Calculated properties

r²SCAN+rVV10 run on BaSrCa2Te4 (space group P2/m, #10), temperature: 300 K finished: phonon frequency at 50% of cumulative κ_lat (grain size 100 nm) = 54 1/cm, phonon frequency at 90% of cumulative κ_lat (grain size 100 nm) = 96 1/cm
r²SCAN+rVV10 run on SiSeS (space group Ima2, #46), temperature: 300 K finished: phonon frequency at 50% of cumulative κ_lat (grain size 100 nm) = 80 1/cm, phonon frequency at 90% of cumulative κ_lat (grain size 100 nm) = 256 1/cm
DFT-r2SCAN run on Li5NbO5 (space group C2/c), at 300 K finished: phonon frequency at 50% of cumulative κ_lat (grain size 100 nm) = 88 1/cm, phonon frequency at 90% of cumulative κ_lat (grain size 100 nm) = 270 1/cm
DFT-r2SCAN run on YBi(PO4)2 (space group I-4m2, #119), temperature: 300 K finished: phonon frequency at 50% of cumulative κ_lat (grain size 100 nm) = 76 1/cm, phonon frequency at 90% of cumulative κ_lat (grain size 100 nm) = 274 1/cm
DFT-r2SCAN run on YScO3 (space group P63cm, #185), temperature: 600 K finished: phonon frequency at 50% of cumulative κ_lat (grain size 100 nm) = 92 1/cm, phonon frequency at 90% of cumulative κ_lat (grain size 100 nm) = 240 1/cm